Pd4Pt5 (space group I4/mmm)
functional: r²SCAN+rVV10
shear modulus: 67 GPa
Young's modulus: 183 GPa